Task: estimate the optB88-vdW result for a sheet of WMoSe2Te2 (Cm) (1 layer).
Answer: surface electron affinity 3.8 eV

Task: estimate the HSE06+D3(BJ) result for a sheet of Ga2SeS (P2/m) (1 layer).
Answer: surface electron affinity 3.4 eV

Task: estimate the DFT-r2SCAN result for the (10-11) surface of Ca6GaN5 (P63/mcm) (ending in CaN over Ca, from the bulk band edges).
Answer: surface electron affinity 2.5 eV

Task: estimate the DFT-r2SCAN result for a (110)-oriented slab of FrTlCl3 (thickness ≈ 8 Å, Br substituted for the outermost Cl).
Answer: electron affinity 4.6 eV